{"formula": "tetragonal CaIr2SiGe", "sg": "P4/nmm", "xc": "r2SCAN+D3(BJ)-ATM", "conventional cell volume (10 atoms) [Å³]": 171.1}
{"formula": "Tm5As2O10Cl", "sg": "C2/m", "xc": "r²SCAN", "unit cell volume (Z = 2) [Å³]": 494.3}
{"formula": "FeNiB2", "sg": "Amm2", "xc": "PET-OMat-S (machine-learned potential)", "cell volume [Å³]": 63.63, "number of formula units Z": 2, "volume per atom [Å³]": 7.953}
{"formula": "trigonal barium silicide", "xc": "GGA-PBE", "unit-cell volume (3 atoms) [Å³]": 76.67}
{"formula": "monoclinic C6H10O5", "sg": "P21", "xc": "r2SCAN+rVV10", "unit cell volume [Å³]": 336.0, "number of formula units Z": 2}
{"formula": "tetragonal In4PSb3", "sg": "I-42m", "xc": "HSE", "volume of the unit cell [Å³]": 518.7, "number of formula units Z": 2, "volume per atom [Å³]": 32.42}
{"formula": "orthorhombic Ti2W2Os2Si3", "sg": "Ima2", "xc": "GGA-PBE", "conventional cell volume (36 atoms) [Å³]": 527.4}
{"formula": "rhombohedral Ga4P2AsSb", "sg": "R3m", "xc": "PBEsol+D3(BJ)", "cell volume (hexagonal axes, 24 atoms) [Å³]": 540.8, "volume per atom [Å³]": 22.53}